Cu$_2$SrGeS$_4$ (space group P3$_2$21, no. 154), (10-10) surface plane, S termination above Ge, from the bulk band edges by DFT (r2SCAN) -> VBM depth below vacuum 4.9 eV
RuPdTe$_4$ (space group P2$_1$/c, no. 14) by DFT (r2SCAN) -> 4d-projected local density of states at the Fermi level per eV per palladium atom 0.83, 4d-projected local density of states at the Fermi level per eV per ruthenium atom 0.98, 5s-projected local density of states at the Fermi level per eV per tellurium atom 0.068, 5p-projected local density of states at the Fermi level per eV per tellurium atom 0.53
BaSrCa2P2O (space group I4mm), +1% uniaxial strain along [001] by DFT (r2SCAN) (remark: without LO-TO splitting) -> ω$_{max}$(Γ) 385 cm-1
PuBa$_2$TlF$_8$ (space group I-4m2, no. 119) by r²SCAN+U -> energy separation between the spin-up and spin-down valence band maxima 2.21 eV, spin splitting between the conduction band edges 0.99 eV
C$_7$H$_{20}$Cl$_3$CoN$_4$O$_5$ (space group Pc, no. 7) by r²SCAN+rVV10 -> valence-band separation E$_{v1}$ − E$_{v2}$ 0.00 eV
ZnMgBaS$_3$ (space group Cmcm, no. 63) by DFT (r2SCAN) -> ΔE$_{hull}$ 35 meV/atom, cohesion energy 4.02 eV/atom, D$_{calc}$ 4.02 g/cm^3
BaSr3I4Br4 (space group Pm) by optB88-vdW (remark: doubtful: it includes the strain energy of another functional's geometry) -> ΔE$_f$ -2.4 eV/atom
Sr2ZnSbP (space group P21/m) by r²SCAN+rVV10 -> rms atomic displacement of strontium per Cartesian direction at 0 K 0.046 Å, rms atomic displacement of zinc per Cartesian direction at 0 K 0.049 Å, rms atomic displacement of antimony per Cartesian direction at 0 K 0.042 Å, rms atomic displacement of phosphorus per Cartesian direction at 0 K 0.053 Å
Al0.5Ga0.5Sb/GaSb on GaSb(110) by HSE06 + spin-orbit coupling -> E$_c$(GaSb) - E$_c$(Al$_{0.5}$Ga$_{0.5}$Sb) -0.352 eV, E$_v$(Al$_{0.5}$Ga$_{0.5}$Sb) - E$_v$(GaSb) -0.207 eV, computed band gap E$_g$ of Al$_{0.5}$Ga$_{0.5}$Sb 1.152 eV, computed band gap E$_g$ of GaSb 0.593 eV
ordered Cd$_{0.5}$Zn$_{0.5}$Te (space group R3m, no. 160) by HSE06 + spin-orbit coupling -> σ$_{aa}$/τ at zero doping and T = 900 K 0.00069 ×10¹⁸ per Ω m s, undoped electrical conductivity over relaxation time along the c axis at 900 K 0.00051 ×10¹⁸ per Ω m s
MnBaSe$_3$ (space group C2/c, no. 15) by r²SCAN+rVV10 -> ΔE$_{hull}$ 26 meV/atom, cohesion energy 4.11 eV/atom, D$_{calc}$ 5.67 g/cm^3
P3121 BaZnO2(10-10) on I4/mmm Bi2O2Se(101) by r²SCAN+rVV10 -> work of separation per unit area 1.12 J/m2, minimum interfacial distance 2.00 Å, interface dipole Δ -0.679 eV
Zr$_4$N (space group Pm-3m, no. 221) by TM -> ΔE$_f$ -0.8 eV/atom
Ba2Fe2O5 (space group Imma) by r²SCAN+U -> ΔE$_{hull}$ 22 meV/atom, D$_{calc}$ 5.85 g/cm^3
Ta$_3$MnTe$_8$ (space group R3m, no. 160) by r²SCAN+rVV10 -> density of electronic states at ε$_F$ 0.41 per eV per atom
Hf3ZrTa4Nb4 (space group Cm) by PET-OMat-S (machine-learned potential) -> average volume per atom 20 Å3/atom
InF$_2$ (space group C2/c, no. 15) by hybrid DFT (HSE06) -> computed smallest direct band-gap energy E$_g$,dir 1.92 eV, bandgap calculated with spin–orbit coupling (SOC) 1.92 eV
Sr2PdGa3Sn4 (space group P-4m2) by DFT (r2SCAN) -> reflectivity at 450 nm 58 %, reflectivity at 550 nm 56 %, reflectivity at 633 nm 57 %, reflectivity at 650 nm 57 %
TaCo2Ir (space group P4/mmm) by DFT (r2SCAN) -> incompressibility 261 GPa
amorphous Ba$_{0.39}$Al$_{0.34}$Si$_{0.27}$O$_{1.44}$ by r²SCAN with HSE06's shift (remark: a learned potential made the glass) -> computed Tauc band gap 5.680 eV, n at 633 nm 1.668
SrTe3O8 (space group P42/m), holes by HSE06 + spin-orbit coupling -> thermoelectric power at room temperature and a carrier density of 1e+18 cm⁻³ 632 μV/K, thermoelectric power at room temperature and a carrier density of 1e+19 cm⁻³ 434 μV/K, thermoelectric power at room temperature and a carrier density of 1e+20 cm⁻³ 240 μV/K, thermoelectric power at room temperature and a carrier density of 1e+21 cm⁻³ 65 μV/K
CoTi2WN5 (space group P1) by DFT (r2SCAN) -> cohesion energy 6.06 eV/atom
Pd2Ag8Au (space group C2/m) by DFT (r2SCAN) -> unscreened plasma frequency 6.68 eV, rms Fermi velocity ⟨v_F²⟩^(1/2) 10.2 ×10⁵ m/s, interconnect figure of merit ρλ 11.7 ×10⁻¹⁶ Ω m², lowest plasma frequency ω$_p$ 6.58 eV, maximum plasma frequency 6.84 eV, ρ$_{0λ}$ along the best axis 11.6 ×10⁻¹⁶ Ω m²
SnCdCu$_2$Se$_2$S$_2$ (space group Fmm2, no. 42), interstitial hydrogen atom (H$_\text{i}$) by hybrid DFT (HSE06) -> (0/1+) donor level above the valence band 0.86 eV, (0/1+) donor level below the conduction band 0.00 eV